crystal & space group & case & method & remark & result \\
\hline
W₂NiC₂ & Fmm2 & - & r²SCAN & - & energy of formation -0.06 eV per atom \\
BaPtAl₂ & R3̄m & - & r²SCAN & - & resistivity times mean free path, ρλ (in the basal plane) 10.28 10⁻¹⁶ Ω m²; resistivity times mean free path, ρλ (along c) 34.31 10⁻¹⁶ Ω m² \\
CaAl2Si2-type BaMg2As2 & P-3m1 & O on As's site & r2SCAN+rVV10 with HSE06 band edges & - & unpaired electrons (charge +1) 0.00; unpaired electrons (charge 0) 1 \\
SrCa3Pd & Pm-3m & - & r²SCAN & - & site moments (Sr) 0.09 μB; site moments (Pd) 0.05 μB \\
Tl₂Mn₃Br₈ & C2/m & - & HSE06 & - & sizes of the largest moments within atomic spheres (Mn) 4.55 μB \\
Ba4BiAs2 & I-42d & - & r2SCAN+rVV10 & - & bulk modulus 31 GPa \\
SrPtP₂O₇ & Imma & - & r²SCAN & - & mean Bader basin volume (Sr) 17.8 Å³; mean Bader basin volume (Pt) 17.9 Å³; mean Bader basin volume (P) 2.8 Å³; mean Bader basin volume (O) 15.6 Å³ \\
Y₂(CO₃)₃ (yttrium carbonate) & I2₁3 & O vacancy defect (v_O) & HSE06 & - & transition level above valence band (+2/+1) 2.96 eV; transition level below conduction band (+2/+1) 4.77 eV; transition level above valence band (+1/0) 3.28 eV; transition level below conduction band (+1/0) 4.45 eV; transition level above valence band (0/-1) 6.63 eV; transition level below conduction band (0/-1) 1.10 eV \\
Tl₄CaMn₃F₁₂ & Im3̄m & - & HSE06 & - & calculated band gap 4.06 eV \\
CdHfGeO₅ & C2/c & - & r²SCAN & - & field gradient Vzz (Ge) 2.98 ×10²¹ V/m²; field gradient's asymmetry (Ge) 0.96; quadrupole coupling size (Ge) 14.1 MHz; highest NQR line (Ge) 2.17 MHz \\
Y2ZnTiO6 & R-3 & - & HSE06 & - & elastic constant C13 53.45 GPa; elastic constant C33 171.8 GPa; elastic constant C44 52.73 GPa; Poisson's ratio (Hill average) 0.300; longitudinal speed of sound in a polycrystal 6.168 km/s; transverse speed of sound in a polycrystal 3.298 km/s \\
La₂GaAl₂Ge & P6̄m2 & +0.5% biaxial strain in the (0001) plane & PBEsol & - & volume 23.4 Å³ per atom \\
cubic strontium ferrate(IV) & - & +2% biaxial strain in the (111) plane, other dimensions held & CHGNet 0.3.0 (machine-learned potential) & - & energy relative to the unstrained cell 7.607 meV/atom; mean in-plane stress, positive in tension 4.687 GPa \\
AuGaS₂ & R3̄m & - & r²SCAN & - & electron density of states mass 0.59 m_e; effective density of conduction states at 300 K 1.1e+19 per cm³; distance to the next conduction band 2.65 eV; hole mass 0.56 m_e; hole density of states mass 2.6 m_e; effective density of valence states at 300 K 1.1e+20 per cm³ \\
InAs (indium arsenide) & Pa3̄ & - & GFN1-xTB (tight binding) & - & lowest optical phonon at the zone centre (negative if imaginary) -26.44 cm⁻¹ \\
Hf2Ni21B6 & Fm-3m & - & r²SCAN & the magnetic order is undecided & net moment 0.02 μB per atom \\